formula & symmetry & case & theory & result \\
\hline
I4/mcm Hf2Si(211) on P63/mmc CaIn2P2(0001) & - & - & r²SCAN+rVV10 & shortest interatomic distance across the interface 2.58 Å; interfacial dipole energy -0.19 eV \\
AgIrS2 & P-3m1 & - & DFT (r2SCAN) & electron effective mass 0.28 m_0 \\
ReCl6 & R-3 & - & r²SCAN+rVV10 & Re local moment 0.67 μB \\
MoTa$_3$W$_2$ & #65 & - & DFT (r2SCAN) & heat of formation -0.13 eV per atom \\
CaSn$_5$ & #65 & - & DFT (r2SCAN) & mean atoms-in-molecules (AIM) charge on Ca 1.35 e; mean atoms-in-molecules (AIM) charge on Sn -0.27 e \\
C$_6$Hf$_5$Ta & #12 & - & DFT (r2SCAN) & smallest interatomic separation 2.265 Å \\
CsGeSe$_4$Sm & #19 & - & r²SCAN+rVV10 shifted to the HSE06 gap & static index of refraction (electronic only) 2.37; electronic dielectric constant 5.62; n(589 nm) 2.53; double refraction at long wavelengths 0.117; optical anisotropy Δn (589 nm) 0.172; photon energy at which the direct absorption coefficient reaches 1 μm⁻¹ 2.75 eV \\
Au$_2$LaLi$_2$ & #139 & biaxially strained by -1.6% in the (001) plane & HISS+SOC & N(E) within ~0.2 eV of E$_F$ 0.360 states/eV per atom \\